Calculated properties

KNbOBr2Cl2 (C2); r²SCAN+rVV10; m$_{e}$* 2.50 m_0